Calculated properties

Mg2ZnNpO6 (space group R3) / r2SCAN / site-projected magnetic moment of Np: 1.04 μ_B
Rb2CuNi3F12 (space group R-3m) / r²SCAN+U / site-projected magnetic moment of Cu: -1.17 μ_B / site-projected magnetic moment of Ni: 1.50 μ_B
Nb5Mo4Fe (space group P4/mmm) / r2SCAN / site-projected magnetic moment of Fe: 2.18 μ_B
LiSrWF8 (space group I-4) / r²SCAN+U / site-projected magnetic moment of W: 0.50 μ_B
C10H14Cl4CoN4 (space group C2/c) / r²SCAN+rVV10 / site-projected magnetic moment of Co: 2.49 μ_B
Y3Fe7Al2 (space group R-3m) / r2SCAN / site-projected magnetic moment of Al: -0.15 μ_B
Zr3Fe8Ir (space group R3m) / r2SCAN / site-projected magnetic moment of Ir: 0.82 μ_B
PaUO4 (space group I41/amd) / r²SCAN+U / site-projected magnetic moment of Pa: 0.34 μ_B / site-projected magnetic moment of U: 2.17 μ_B
Sc2In3 (space group P4/m) / r2SCAN / site-projected magnetic moment of Sc: 0.11 μ_B
BaCrF4 (space group I4/mcm) / r²SCAN+U / site-projected magnetic moment of Cr: 3.04 μ_B
Ba8SrGa2 (space group C2/m) / r2SCAN / site-projected magnetic moment of Sr: 0.08 μ_B / site-projected magnetic moment of Ga: 0.11 μ_B
C20H20N6NiO10 (space group P-1) / r²SCAN+rVV10 / site-projected magnetic moment of Ni: 1.66 μ_B
NaGdRe4O16·4H2O (space group P-4n2) / r2SCAN / site-projected magnetic moment of Gd: 6.90 μ_B
MgFeRhPd (space group F-43m) / r2SCAN / site-projected magnetic moment of Fe: 3.47 μ_B / site-projected magnetic moment of Rh: 0.63 μ_B / site-projected magnetic moment of Pd: 0.24 μ_B
Rb2CrU2Se6 (space group C2/m) / r²SCAN+rVV10 / site-projected magnetic moment of Cr: 3.15 μ_B / site-projected magnetic moment of U: 2.30 μ_B
CeNiP (space group P63/mmc) / r2SCAN / site-projected magnetic moment of Ni: -0.13 μ_B